Simulation summary

Compound & Symmetry & Theory & Result \\
\hline
BaPTe$_3$ & P2$_1$/c & r²SCAN+rVV10 shifted to the HSE06 gap & n$_b$(589 nm) 3.49; n(589 nm) at 8° from the a axis 3.67; refractive index at 589 nm nearly normal to the ab plane 3.89 \\
La$_2$(CN$_2$)$_3$ & C2/m & r²SCAN shifted to the HSE06 gap & n$_b$(589 nm) 1.81; n(589 nm) at 3° from the a axis 1.85; refractive index at 589 nm nearly normal to the ab plane 2.61 \\
C$_{17}$H$_{19}$N & P$\bar{1}$ & r²SCAN+rVV10 shifted to the HSE06 gap & n(589 nm) at 36° from c 1.65; refractive index n along b* at 589 nm 1.79; n(589 nm) at 37° from the a axis 1.85 \\
NdIBr$_2$ & C2/m & r²SCAN+rVV10 shifted to the HSE06 gap & n(589 nm) at 27° from c 1.95; n(589 nm) at 45° from the a axis 2.01; n$_b$(589 nm) 2.03 \\
CaBi$_2$O$_4$ (calcium bismuth oxide) & R3m & r²SCAN shifted to the HSE06 gap & ordinary-ray index of refraction at a wavelength of 589 nm 2.45; refractive index n in the crystallographic c direction at λ = 589 nm 2.46 \\
Bi$_2$ScGaO$_6$ (bismuth scandium gallium oxide) & P2$_1$/c & r²SCAN shifted to the HSE06 gap & n$_b$(589 nm) 2.48; refractive index at 589 nm nearly normal to the ab plane 2.51; n(589 nm) at 9° from the a axis 2.53 \\
YMgInS$_4$ (yttrium magnesium indium sulfide) & Imma & r²SCAN shifted to the HSE06 gap & a-axis refractive index at 589 nm 2.48; n$_b$(589 nm) 2.52; refractive index n in the crystallographic c direction at λ = 589 nm 2.47 \\
SrSnO$_3$ (strontium tin oxide) & R$\bar{3}$ & r²SCAN shifted to the HSE06 gap & ordinary-ray index of refraction at a wavelength of 589 nm 1.88; refractive index n in the crystallographic c direction at λ = 589 nm 1.85 \\
AgPtF$_4$ (silver platinum fluoride) & I4/mcm & r²SCAN shifted to the HSE06 gap & ordinary-ray index of refraction at a wavelength of 589 nm 2.73; refractive index n in the crystallographic c direction at λ = 589 nm 2.45 \\